DFT results

Compound & Space group & Case & Functional & Remark & Result \\
\hline
Cs₃TlZn₂Br₈ & P3̄m1 & - & r2SCAN+rVV10 & - & NN Zn–Br separation 2.33 angstrom; NN Tl–Br separation 3.12 angstrom; NN Cs–Br separation 3.46 angstrom \\
ZnPdTeO6 & P-31c & - & r2SCAN + spin-orbit coupling & - & thermoelectric power of the undoped crystal at 900 K -271 μV K⁻¹ \\
CuBeGaSe₃ & Cm & V(Ga) defect, under the most favorable growth conditions for the defect & r2SCAN with HSE06 band edges & further charges may be stable & formation energy with the Fermi level at midgap 0.33 eV \\
CdHg3Se4 & I-42m & - & r2SCAN & - & lowest Γ-point phonon frequency excluding acoustic modes (imaginary reported as negative) 17.34 cm⁻¹; isotropic average of the lattice thermal conductivity tensor at 300 K 0.564 W m⁻¹ K⁻¹; lattice contribution to the c-axis thermal conductivity at 300 K 0.550 W m⁻¹ K⁻¹; lattice thermal conductivity (κxx + κyy + κzz)/3 at 300 K with one isotope per element 0.565 W m⁻¹ K⁻¹ \\